Computed values

Within r2SCAN, ThSr2H8 in Immm is found to have a V/N of 12.0 Å³/atom. Ga3InSbAs3 in Amm2 (under an applied pressure of 2 GPa) was studied in SevenNet-l3i5 (machine-learned potential), where its V/N equals 25.7 Å³/atom.